Ca2ZnWO6 (C2/m) was studied in DFT-r2SCAN, where its conduction-band effective mass equals 2.60 mₑ.
Ti$_2$Fe$_3$Si (#164) was studied in DFT-PBEsol (remark: doubtful), where its conduction-band effective mass equals 0.62 mₑ.
Within DFT-r2SCAN, Fr$_3$LaP$_2$O$_8$ (#164) is found to have a conduction-band effective mass of 0.44 mₑ.
Within r2SCAN+U, iron(II) fluoride (#61) is found to have a conduction-band effective mass of 0.55 mₑ.
HfHg$_3$Se$_2$Br$_6$ (#14) was studied in DFT-PBEsol (remark: doubtful), where its conduction-band effective mass equals 0.40 mₑ.
Within r2SCAN+rVV10, LiKTe (#129) is found to have a conduction-band effective mass of 0.28 mₑ.
C6I6 (P21/c) (-1.5% biaxial strain in the (001) plane) was studied in DFT (LDA), where its conduction-band effective mass equals 0.69 mₑ.
Ba2ZnWO6 (Fm-3m) was studied in HSE06 with spin-orbit coupling where it matters, over all directions, where its conduction-band effective mass equals 1.63 mₑ.
Within r2SCAN+rVV10, UPm$_2$Rb$_2$S$_6$ (#12) is found to have a conduction-band effective mass of 23.00 mₑ.
Within DFT (LDA), ZrSrTeO$_6$ (#149) (at 9 GPa) is found to have a conduction-band effective mass of 0.54 mₑ.
Pa$_2$MnCoO$_8$ (#82) was studied in r2SCAN+U, where its conduction-band effective mass equals 7.60 mₑ.
lithium tantalate (#167) was studied in DFT-r2SCAN, where its conduction-band effective mass equals 0.68 mₑ.